Calculated properties

[PBEsol] Nb4Ir3Rh in Pmmm, no. 47: unit-cell volume (Z = 1) = 124.0 Å³
[HSE06] PuSi in F-43m, no. 216 (remark: not the ground state): unit-cell volume = 267.8 Å³, number of atoms in the cell = 8
[SevenNet-0 (machine-learned potential)] Zr3Ti3MgSe2 in P-62m, no. 189: unit-cell volume = 167.6 Å³, number of formula units Z = 1
[r²SCAN] Sr3Rh2O9 in R-3c, no. 167: unit-cell volume (hexagonal axes, Z = 6) = 1071 Å³
[r²SCAN] PtSiO4 in P-31m, no. 162: unit-cell volume = 1032 Å³, number of formula units Z = 12
[r²SCAN] Rb2LaNb2O7Cl in P4/mmm, no. 123: unit-cell volume (13 atoms) = 227.6 Å³
[PBE0] rock-salt HfC: unit-cell volume (8 atoms) = 100.0 Å³, volume per atom = 12.50 Å³
[PBEsol] YScInN3 in Imm2: unit-cell volume = 152.6 Å³, number of atoms in the cell = 12
[r²SCAN-L] Zr6FeBi2 in P-62m, no. 189: unit-cell volume = 199.3 Å³, number of formula units Z = 1, volume per atom = 22.15 Å³
[r²SCAN] B3 HfN: unit-cell volume = 116.3 Å³, number of atoms in the cell = 8, volume per atom = 14.54 Å³
[r²SCAN] CaScGaSiO6 in P21/c: unit-cell volume = 477.2 Å³, number of atoms in the cell = 40, volume per atom = 11.93 Å³
[PET-OMat-S+D3(BJ) (machine-learned potential)] Sc2O2S in P-3m1, no. 164: unit-cell volume (Z = 1) = 67.05 Å³, volume per atom = 13.41 Å³
[r²SCAN+rVV10] AgAlSnSe4 in I-4, no. 82: unit-cell volume = 371.6 Å³, number of atoms in the cell = 14, volume per atom = 26.54 Å³
[EAM (force field)] CoNi2Cu in C2/m: unit-cell volume = 89.37 Å³, number of formula units Z = 2, volume per atom = 11.17 Å³
[HSE06+D3] Ga6Al2Se5S3 in P3m1, no. 156: unit-cell volume = 382.7 Å³, number of formula units Z = 1
[r²SCAN] CaAl2ThO6 in R32, no. 155: unit-cell volume (hexagonal axes, Z = 3) = 312.9 Å³